Computed values

Mg2OsSi (P63/mmc)
functional: r²SCAN
net magnetization: 0.00 μ_B/atom

Ni15Al4Sb (P4/mmm)
functional: r²SCAN
remark: the magnetic order is undecided
highest magnetic moment on any atom: 0.38 μB
magnetic polarization J: 0.00 T
Fermi-level spin polarization magnitude: 0.0 %
min(E_non-FM) − EFM: -1 meV per magnetic atom

YTh3 (R-3m, #166)
functional: GGA-PBEsol
average volume per atom: 30.4 Å^3/atom

LaPt2Sn2 (P4/nmm, #129)
functional: GGA-PBE
net magnetization: 0.00 μ_B/atom

Cs2Na3(CN2)2(N3) (Fmmm, #69)
functional: r²SCAN
clamped-ion dielectric permittivity ε(∞): 2.59
lowest optical phonon frequency: -96 cm^-1
ω_max(Γ) with LO–TO splitting: 2188 cm^-1

TiWRuAg (P4mm)
functional: MACE-MPA-0 (machine-learned potential)
remark: doubtful: it relaxed to a cell whose proportions differ from the given one's by over 8%
bulk modulus B0: 183 GPa

Cs2Sn3Se7 (P1, #1)
functional: r2SCAN+rVV10
average volume per atom: 33.8 Å^3/atom

CaReO3 (R-3c, #167)
functional: BEEF-vdW
energy gain of the most stable altermagnetic configuration over the lowest non-altermagnetic one: 155.1 meV per magnetic atom
maximal altermagnetic spin-splitting energy: 0.15 eV

Na3In2As3 (Pmmn, #59)
functional: HSE
calculated smallest direct gap: 0.27 eV

Yb3Mg3Al2Sn (P-62m, #189)
functional: r²SCAN
net magnetization: 0.00 μ_B/atom

MgSnO3 (C2/m, #12), (001)-oriented surface, 12.0 Å thick film
functional: GGA-PBEsol
surface IP: 7.12 eV

VFeB (Cmcm)
functional: r²SCAN
magnetic polarization J: 0.79 T
Fermi-level spin polarization magnitude: 15 %
min(E_non-FM) − EFM: 27 meV per magnetic atom